DFT results

## Mn2PrSi2 (I4/mmm, tetragonal)
r2SCAN meta-GGA results
shear modulus: 69 GPa
Young's modulus: 165 GPa

## Ga3Fe2La (Cmcm, orthorhombic)
r2SCAN meta-GGA results
electrons per atom (filled shells, La 5d): 2.2
band centre from the Fermi level (filled shells, La 5d): -2.41 eV
electrons per atom (filled shells, La 4f): 0.2
band centre from the Fermi level (filled shells, La 4f): -1.61 eV
electrons per atom (filled shells, Fe 3d): 6.7
band centre from the Fermi level (filled shells, Fe 3d): -2.52 eV